Task: estimate the PET-OMAD-S (machine-learned potential) result for GaAgPtMg (F-43m).
Answer: volume of the conventional unit cell 249.3 Å³, number of atoms in the cell 16 and volume per atom 15.58 Å³

Q: What does PET-OMAD-S (machine-learned potential) give for PbClBr (Pnma)?
A: The unit cell volume is 319.6 Å³ and the number of formula units Z is 4.

Q: What does DFT-PBEsol give for SiO2 (P212121)?
A: The volume of the unit cell is 358.1 Å³, the number of atoms in the cell is 24 and the volume per atom is 14.92 Å³.

Q: What does r2SCAN+rVV10 give for RbK3Cl4 (Im-3m)?
A: The volume of the unit cell is 431.0 Å³ and the number of formula units Z is 2.